DFT results

Task: estimate the DFT (r2SCAN) result for Fe6GaSi in P4/mmm.
Answer: percent change in lattice parameter a per 1% change in volume 0.34 and percent expansion of the c axis for 1% volume expansion 0.32

Q: What does r²SCAN+U+rVV10 give for Cu5PuBr12 in C2/m?
A: The occupied Br 4p band center relative to the Fermi level is -2.93 eV.

Task: estimate the DFT-PBEsol result for ordered Hf0.5Ti0.5Ni2 in F-43m.
Answer: electronic DOS in a window of about ±0.4 eV centered on the Fermi energy 1.128 states/eV per atom

Task: estimate the DFT (r2SCAN) result for BaLaMgRuO6 in I-4.
Answer: Vzz(Ru) -0.53 ×10²¹ V/m², EFG asymmetry parameter η at the Ru site 0.06, magnitude of e²qQ/h at the Ru site 5.92 MHz and max. NQR freq. (Ru) 1.77 MHz